Computed values

crystal	symmetry	case	theory	remark	result
LaAuSi	P-6m2	-	r2SCAN	-	unscreened plasma energy of free electrons 3.01 eV; least unscreened plasma energy over polarisations 2.34 eV; lowest plasmon 13.29 eV; sunlight absorbed by an opaque piece 51 %; daylight through a 10 nm film 39 %; width of hyperbolic range 0.00 eV
Ga₄PAsSb₂	R3m, no. 160	under 1.5 GPa	SevenNet-l3i5 (machine-learned potential)	-	lowest optical phonon at the zone centre (negative if imaginary) 40.27 cm⁻¹
TaSiSe	P4/nmm	-	r2SCAN+rVV10	-	formation energy -0.64 eV per atom
Nb₂MoSe₄S₂	R3m, no. 160	-	r2SCAN+rVV10	-	states at the Fermi level per eV per atom of its element (Nb 4d) 0.18; states at the Fermi level per eV per atom of its element (Mo 4d) 0.018; states at the Fermi level per eV per atom of its element (Se 4p) 0.024; states at the Fermi level per eV per atom of its element (S 3p) 0.005
Mg₃Ta₂O₈	C2/c, no. 15	-	HSE06	-	calculated band gap 6.27 eV
BaSrZn₂O₂Se₂	P3m1, no. 156	substitutional fluorine impurity at the oxygen site (F_{O}), 1c position, (x, y, z) = (2/3, 1/3, 0.45)	HSE06	further charges may be stable	transition level above valence band (+1/0) 3.11 eV; transition level below conduction band (+1/0) 0.03 eV
chalcopyrite InGaAs₂	-	substitutional carbon impurity at the arsenic site (C_{As})	HSE06	-	transition level above valence band (0/-1) 0.02 eV; transition level below conduction band (0/-1) 0.84 eV
HfNb₂Ge	Cmcm, no. 63	-	r2SCAN	-	elastic constant (C44) 66.5 GPa; elastic constant (C55) 108 GPa; elastic constant (C66) 65.8 GPa